We ran GGA-PBEsol on tellurium trioxide (TeO3) (R-3c) and found that its lowest zone-center optical phonon frequency (negative if imaginary) is 197.5 1/cm, its direction-averaged CLTE at 300 K is 8.821 ×10⁻⁶ K⁻¹, its CTE perpendicular to c at 300 K is 10.40 ×10⁻⁶ K⁻¹, its α$_{c}$ at 300 K is 5.658 ×10⁻⁶ K⁻¹, its Grüneisen parameter at 300 K is 0.930 and its C$_{p}$ at 300 K is 73.60 J/(mol K). We ran r2SCAN+rVV10, harmonic, at constant volume on K$_{2}$Ba$_{5}$F$_{12}$ (R-3m) and found that its harmonic heat capacity at 298 K by r2SCAN is 441 J/(mol K). When Sr$_{3}$Cu$_{2}$Ga$_{4}$ (C2/m) is calculated with r²SCAN, the E_above_hull is 54 meV per atom, the atomization energy per atom is 3.11 eV atom⁻¹, the Fermi-level density of states is 0.47 per eV per atom, the bare Sommerfeld coefficient is 9.90 mJ/(mol K²) and the volumetric mass density is 5.19 g/cc. We ran r²SCAN on ZrTi$_{4}$Co (C2/m) and found that its E_above_hull is 77 meV per atom, its atomization energy per atom is 4.92 eV atom⁻¹, its Fermi-level density of states is 0.85 per eV per atom, its bare Sommerfeld coefficient is 11.94 mJ/(mol K²) and its volumetric mass density is 5.58 g/cc. We ran r2SCAN+rVV10 on K4CuAgAs2 (C2/m) and found that its C$_{v}$(50 K) is 96.0 J/(mol K), its C$_{v}$(100 K) is 157.6 J/(mol K), its C$_{v}$(200 K) is 186.4 J/(mol K), its C$_{v}$(298 K) is 193.6 J/(mol K), its C$_{v}$(600 K) is 198.4 J/(mol K) and its C$_{v}$(1000 K) is 199.2 J/(mol K). When Zr$_{2}$Co$_{2}$Ag (C2/m) is calculated with PBEsol+DMFT, the Sommerfeld constant is 13.695 mJ/(mol K²). We ran PBEsol+DMFT on TaRh (P4/mmm) and found that its Sommerfeld constant is 3.578 mJ/(mol K²). When Cu3BSe4 (I-42m) is calculated with r²SCAN, the E_above_hull is 0.0 meV per atom, the atomization energy per atom is 3.72 eV atom⁻¹, the Fermi-level density of states is 0.58 per eV per atom, the bare Sommerfeld coefficient is 10.96 mJ/(mol K²) and the volumetric mass density is 5.79 g/cc. When EuCu(SeO$_{3}$)$_{2}$ (C2/c) is calculated with r2SCAN+U, the E_above_hull is 1 meV per atom, the Fermi-level density of states is 0.67 per eV per atom, the bare Sommerfeld coefficient is 15.8 mJ/(mol K²) and the volumetric mass density is 5.26 g/cc. We ran PBEsol+DMFT on BaTiP$_{2}$ (R-3m) and found that its Sommerfeld constant is 2.100 mJ/(mol K²). We ran r²SCAN on Ca$_{3}$LaP$_{3}$ (P2$_{1}$3) and found that its S$_{vib}$(50 K) is 18.2 J/(mol K), its S$_{vib}$(100 K) is 67.9 J/(mol K), its S$_{vib}$(200 K) is 157.5 J/(mol K), its S$_{vib}$(298 K) is 220.5 J/(mol K), its S$_{vib}$(600 K) is 338.1 J/(mol K) and its S$_{vib}$(1000 K) is 426.3 J/(mol K). When germanium monosulfide (GeS) (P3m1) is calculated with r2SCAN+rVV10, the C$_{v}$(50 K) is 15.6 J/(mol K), the C$_{v}$(100 K) is 28.8 J/(mol K), the C$_{v}$(200 K) is 41.6 J/(mol K), the C$_{v}$(298 K) is 45.8 J/(mol K), the C$_{v}$(600 K) is 48.8 J/(mol K) and the C$_{v}$(1000 K) is 49.4 J/(mol K). In experiments on GeS (Pnma), the heat capacity is 11.424 cal/(mol K) (298 K). We ran r²SCAN on V$_{2}$CP MAX phase and found that its C$_{v}$(50 K) is 3.6 J/(mol K), its C$_{v}$(100 K) is 24.0 J/(mol K), its C$_{v}$(200 K) is 58.8 J/(mol K), its C$_{v}$(298 K) is 76.0 J/(mol K), its C$_{v}$(600 K) is 92.4 J/(mol K) and its C$_{v}$(1000 K) is 97.2 J/(mol K). We ran r²SCAN on ZrGa$_{6}$Al (Cmmm) and found that its E_above_hull is 146 meV per atom, its atomization energy per atom is 3.42 eV atom⁻¹, its Fermi-level density of states is 0.34 per eV per atom, its bare Sommerfeld coefficient is 6.40 mJ/(mol K²) and its volumetric mass density is 6.33 g/cc. We ran r²SCAN on HoMn6Sn6 (P6/mmm) and found that its S$_{vib}$(50 K) is 58 J/(mol K), its S$_{vib}$(100 K) is 183 J/(mol K), its S$_{vib}$(200 K) is 370 J/(mol K), its S$_{vib}$(298 K) is 493 J/(mol K), its S$_{vib}$(600 K) is 714 J/(mol K) and its S$_{vib}$(1000 K) is 879 J/(mol K). We ran r²SCAN on V$_{7}$Pd (I4/mmm) and found that its E_above_hull is 9 meV per atom, its atomization energy per atom is 4.69 eV atom⁻¹, its Fermi-level density of states is 0.80 per eV per atom, its bare Sommerfeld coefficient is 15.04 mJ/(mol K²) and its volumetric mass density is 7.20 g/cc. When BaMg$_{9}$Ga$_{3}$ (C2/m) is calculated with r²SCAN, the E_above_hull is 44 meV per atom, the atomization energy per atom is 2.15 eV atom⁻¹, the Fermi-level density of states is 0.35 per eV per atom, the bare Sommerfeld coefficient is 10.7 mJ/(mol K²) and the volumetric mass density is 3.20 g/cc. We ran r²SCAN on RhPt2Au (P4mm) and found that its E_above_hull is 71 meV per atom, its atomization energy per atom is 5.01 eV atom⁻¹, its Fermi-level density of states is 0.85 per eV per atom, its bare Sommerfeld coefficient is 7.96 mJ/(mol K²), its volumetric mass density is 18.43 g/cc and its E$_{form}$ (SOC) is 0.043 eV atom⁻¹. When SrMg$_{2}$Pd$_{3}$ (P6/mmm) is calculated with r²SCAN, the E_above_hull is 74 meV per atom, the atomization energy per atom is 3.53 eV atom⁻¹, the Fermi-level density of states is 0.33 per eV per atom, the bare Sommerfeld coefficient is 4.68 mJ/(mol K²) and the volumetric mass density is 6.32 g/cc. When CuNi$_{4}$S$_{8}$ (F-43m) is calculated with r2SCAN, harmonic, at constant volume, the harmonic heat capacity at 298 K by r2SCAN is 283 J/(mol K). When SmPdHg (P-62m) is calculated with r²SCAN (remark: 4f levels left out), the E_above_hull is 0.0 meV per atom, the Fermi-level density of states is 0.69 per eV per atom, the bare Sommerfeld coefficient is 4.89 mJ/(mol K²), the volumetric mass density is 11.44 g/cc and the E$_{form}$ (SOC) is -0.792 eV atom⁻¹. When AgBSe$_{2}$ (P-1) is calculated with r2SCAN+rVV10, the S$_{vib}$(50 K) is 29.2 J/(mol K), the S$_{vib}$(100 K) is 63.6 J/(mol K), the S$_{vib}$(200 K) is 111.6 J/(mol K), the S$_{vib}$(298 K) is 144.4 J/(mol K), the S$_{vib}$(600 K) is 208.0 J/(mol K) and the S$_{vib}$(1000 K) is 257.2 J/(mol K). We ran a learned potential, harmonic, at constant volume, without any electrons' part, on a structure that the potential relaxed and DFT didn't on Ba$_{24}$MnZr$_{5}$O$_{36}$ (P-3) and found that its harmonic heat capacity at 298 K by a learned potential is 1432 J/(mol K). When RuCu$_{3}$Al$_{5}$ (I-4m2) (uniaxial [100] strain of +2.4%, laterally clamped) is calculated with PBEsol+DMFT, the Sommerfeld constant is 12.699 mJ/(mol K²).